Calculated properties

compound, space group, system, method, result
Cd2Zn2SSe3, Amm2, "Bi_Se (site 2 of 2), 1-in-12 replacement", HSE06, computed largest energy gap near the Fermi level 0.611 eV; computed E_LUMO − E_HOMO 0.611 eV; total spin moment per cell 1 Bohr magnetons; largest atomic spin magnetic moment 0.245 Bohr magnetons
Rb2Li2ThO4, C2/m, "S_O (4-fold site), 1-in-16 replacement", HSE06, computed largest energy gap near the Fermi level 4.829 eV; computed E_LUMO − E_HOMO 4.829 eV